formula  space group  theory  result
PdPt14Sn  Amm2  r2SCAN meta-GGA  distance to the convex hull 41 meV/atom; cohesive energy 5.50 eV per atom; DOS at the Fermi level 1.51 per eV per atom; band-structure Sommerfeld coefficient γ_band 57.0 mJ/(mol K²); theoretical density 19.75 g cm⁻³; energy of formation including the spin-orbit interaction -0.067 eV per atom
hexagonal SrNi₂Al  No. 194  r2SCAN meta-GGA  distance to the convex hull 66 meV/atom; cohesive energy 3.99 eV per atom; DOS at the Fermi level 0.57 per eV per atom; band-structure Sommerfeld coefficient γ_band 5.40 mJ/(mol K²); theoretical density 4.88 g cm⁻³
Gd6Co2Ga  Immm  r2SCAN meta-GGA  distance to the convex hull 9 meV/atom; cohesive energy 4.24 eV per atom; DOS at the Fermi level 0.55 per eV per atom; band-structure Sommerfeld coefficient γ_band 11.70 mJ/(mol K²); theoretical density 8.22 g cm⁻³
La6AuZn  I4/mmm  r2SCAN meta-GGA  distance to the convex hull 16 meV/atom; cohesive energy 3.87 eV per atom; DOS at the Fermi level 0.81 per eV per atom; band-structure Sommerfeld coefficient γ_band 15.28 mJ/(mol K²); theoretical density 6.98 g cm⁻³; energy of formation including the spin-orbit interaction -0.317 eV per atom
tetragonal HfTiCu  No. 123  r2SCAN meta-GGA  distance to the convex hull 24 meV/atom; cohesive energy 5.09 eV per atom; DOS at the Fermi level 0.49 per eV per atom; band-structure Sommerfeld coefficient γ_band 3.48 mJ/(mol K²); theoretical density 9.51 g cm⁻³; energy of formation including the spin-orbit interaction -0.115 eV per atom
rhombohedral Pu₂ClF₄  No. 166  r2SCAN+U  distance to the convex hull 0.0 meV/atom; DOS at the Fermi level 1.05 per eV per atom; band-structure Sommerfeld coefficient γ_band 17.29 mJ/(mol K²); theoretical density 8.59 g cm⁻³; DOS at the Fermi level (SOC included) 1.19 per eV per atom
monoclinic Mg₁₇CuAl₁₁  No. 8  r2SCAN meta-GGA  distance to the convex hull 13 meV/atom; cohesive energy 2.53 eV per atom; DOS at the Fermi level 0.31 per eV per atom; band-structure Sommerfeld coefficient γ_band 21.5 mJ/(mol K²); theoretical density 2.28 g cm⁻³
tetragonal LaRhPdSnSb  No. 129  r2SCAN meta-GGA  distance to the convex hull 7 meV/atom; cohesive energy 4.81 eV per atom; DOS at the Fermi level 0.45 per eV per atom; band-structure Sommerfeld coefficient γ_band 5.25 mJ/(mol K²); theoretical density 8.79 g cm⁻³; energy of formation including the spin-orbit interaction -0.945 eV per atom
PdPtP  Pnma  r2SCAN meta-GGA  distance to the convex hull 102 meV/atom; cohesive energy 4.82 eV per atom; DOS at the Fermi level 0.34 per eV per atom; band-structure Sommerfeld coefficient γ_band 2.40 mJ/(mol K²); theoretical density 12.2 g cm⁻³; energy of formation including the spin-orbit interaction -0.412 eV per atom
tetragonal CuGa₂  No. 140  r2SCAN meta-GGA  distance to the convex hull 67 meV/atom; cohesive energy 3.22 eV per atom; DOS at the Fermi level 0.34 per eV per atom; band-structure Sommerfeld coefficient γ_band 2.37 mJ/(mol K²); theoretical density 7.53 g cm⁻³
TiNi4Zn  F-43m  r2SCAN meta-GGA  distance to the convex hull 101 meV/atom; cohesive energy 4.42 eV per atom; DOS at the Fermi level 0.67 per eV per atom; band-structure Sommerfeld coefficient γ_band 9.42 mJ/(mol K²); theoretical density 8.13 g cm⁻³
tetragonal Ca₂Ni₃RuSi₄  No. 115  r2SCAN meta-GGA  distance to the convex hull 11 meV/atom; cohesive energy 4.99 eV per atom; DOS at the Fermi level 0.42 per eV per atom; band-structure Sommerfeld coefficient γ_band 9.9 mJ/(mol K²); theoretical density 5.10 g cm⁻³